| Formula | Symmetry | System | Method | Remark | Result |
|---|---|---|---|---|---|
| (100)-oriented MgPbS₂ surface | C2/m | 14.0 Å film | DFT-PBEsol | - | surface electron affinity 3.18 eV |
| (001)-oriented BaYAuTeSe₂ surface | Cmcm | half a layer of BaAuTe termination above Se, from the bulk band edges | hybrid DFT (HSE06) | - | surface electron affinity 3.57 eV |
| Fr₂Se | - | (110) thin film, about 15 Å thick, with Rb for the outermost Fr | HSE12 | - | electron affinity 1.73 eV |
| Cu2Ga2Se3S | C2 | (11-1) surface, ending in CuGaSeS over GaSe2, from the bulk band edges | hybrid DFT (HSE06) | - | surface electron affinity 4.21 eV |
| CoBr₂ | P3̄m1 | 2D sheet, 2 layers | hybrid DFT (HSE06) | - | surface electron affinity 3.96 eV |
| (131)-oriented Ni₅O₆ surface | C2/m | O termination above Ni₅O₄, from the bulk band edges | hybrid DFT (HSE06) | - | surface electron affinity 4.58 eV |
| (100)-oriented orthorhombic Sr₂VO₄ surface | - | O termination above Sr, SrO, SrO, VO, O, O, VO, SrO, SrO, Sr, O, SrO₂, V, O, O, V and SrO, from the bulk band edges | r2SCAN+U | The ionisation energy lies outside the usual range, so it may be wrong | surface electron affinity 0.60 eV |
| (010)-oriented KDy(SO₄)₂·H₂O surface | P2₁/c | OH termination above OH and O, from the bulk band edges | DFT (r2SCAN) | 4f levels left out | surface electron affinity 1.49 eV |
| (001)-oriented GdVO₄ surface | I4₁/a | 2 O termination above GdV, from the bulk band edges | hybrid DFT (HSE06) | - | surface electron affinity 3.77 eV |
| (100)-oriented YAgS₂ surface | C2 | 10.0 Å film | hybrid DFT (HSE06) | - | surface electron affinity 3.75 eV |
| Cd5S4Te | I-4m2 | (100) surface, 8.5 Å film | DFT-PBEsol | - | surface electron affinity 4.27 eV |
| (010)-oriented Fe₇(PO₄)₆ surface | P1̄ | O (out of FeO₃) termination above FeO₂ (out of FeO₃) and P, from the bulk band edges | r2SCAN+U | - | surface electron affinity 5.06 eV |
| (001)-oriented SnGe₂ surface | I4₁/amd | 4.5 Å film, hydrogen-capped | DFT-PBEsol | - | surface electron affinity 3.09 eV |
| (110)-oriented CuAlTeSe surface | Cc | Cu termination above Te and Cu, from the bulk band edges | hybrid DFT (HSE06) | - | surface electron affinity 3.34 eV |
| (101)-oriented AuAlS₂ surface | P4₂/m | 4.2 Å film | DFT-PBEsol | - | surface electron affinity 4.18 eV |
| (0001)-oriented CaSnTeO₆ surface | P3̄1c | half a layer of Ca termination above 3 O, from the bulk band edges | hybrid DFT (HSE06) | - | surface electron affinity 2.12 eV |
| Zn3Se2S | Cc | (010) surface, ending in Zn2Se2 over Zn2SeS, from the bulk band edges | DFT (r2SCAN) | - | surface electron affinity 3.91 eV |
| (001)-oriented CuMg(SeO₄)₂ surface | P2₁/c | O termination above O, Se, O and O, from the bulk band edges | hybrid DFT (HSE06) | - | surface electron affinity 7.01 eV |
| (101)-oriented scheelite-type LuVO₄ surface | - | Lu termination above O, from the bulk band edges | DFT (r2SCAN) | - | surface electron affinity 3.38 eV |
| (100)-oriented TlHF₂ surface | I4/mcm | 5.9 Å film | DFT-PBEsol | - | surface electron affinity 3.37 eV |
| CrGeTe3 | R-3 | (0001) surface, ending in 3 Te over Ge, from the bulk band edges | r2SCAN+rVV10 | - | surface electron affinity 4.67 eV |
| Ba4GeBr4 | C2/m | (110) surface, 13.5 Å film | GAM | - | surface electron affinity 2.55 eV |
| (100)-oriented half-Heusler ScPtSb surface | - | Pt termination above ScSb, from the bulk band edges | hybrid DFT (HSE06) | - | surface electron affinity 3.23 eV |
| (100)-oriented In₂Al₃P₂As₃ surface | Imm2 | 6.1 Å film | DFT-PBEsol | - | surface electron affinity 4.97 eV |